First-principles data

LDA run on Ti2GaAl3 (Cmmm) finished: average DOS within approximately ±0.2 eV of the Fermi level = 0.424 states/eV per atom
r2SCAN+rVV10 shifted to the HSE06 gap run on CsK2PtO2 (Pnnm) finished: calculated absorption edge offset above Eg = 0.05 eV, direct optical absorption onset E_onset at 10 μm⁻¹ = 1.85 eV, direct-transition absorption coefficient α(589 nm) = 0.00 per μm, ideal solar cell efficiency η (thickness L = 0.5 μm, direct absorption) = 9.6 %
r²SCAN run on YSc2InO (P4/mmm), (001) surface plane, YIn termination above Sc2O and, on the other side, Sc2O termination above YIn finished: mean specific surface energy = 1.01 J/m^2, mean tensile surface stress averaged over in-plane directions = 2.1 N/m
r²SCAN run on Ta3In (Pm-3n), at 6 GPa finished: average volume per atom = 18.0 Å^3/atom
r2SCAN+rVV10 run on LiBeGaCl4 (P21/m) finished: distance to the convex hull = 94 meV/atom, cohesive energy (E_coh) = 3.50 eV atom⁻¹, theoretical density = 2.52 g/cm^3
r²SCAN run on Y2IrNiAl (Imm2), Pd substituting for Ir, 25% Pd finished: average DOS within approximately ±0.4 eV of the Fermi level = 0.696 states/eV per atom
r2SCAN+rVV10 run on Li2CO3(001) (zabuyelite type)–Ru(0001) interface (remark: this method failed a lab check: a work of adhesion's change between two substrates) finished: separation work = 0.490 J/m^2, work of adhesion Wad (at most 2γ_metal) = 0.485 J/m^2, θc = 148 degrees
RPA@r2SCAN run on BaPdTe (F-43m) finished: formation energy = -1.16 eV atom⁻¹